Calculated properties

filled skutterudite LaOs$_{4}$Sb$_{12}$ was studied in r2SCAN+D4, where its conventional cell volume equals 813.6 Å³ and its number of formula units Z equals 2.

Within BEEF-vdW, O3-LiVO$_{2}$ is found to have a unit-cell volume (hexagonal axes) of 107.6 Å³ and a number of formula units Z of 3.

Within r2SCAN meta-GGA, CoRh$_{2}$Se$_{3}$S in R$\bar{3}$m, #166 is found to have a volume of the conventional unit cell (hexagonal axes) of 746.1 Å³, a number of formula units Z of 6 and a volume per atom of 17.76 Å³.

Within r2SCANh, Cu$_{6}$Cd$_{6}$Al$_{5}$GeS$_{18}$ in P1, #1 is found to have a cell volume V of 1485 Å³, a number of formula units Z of 2 and a volume per atom of 20.63 Å³.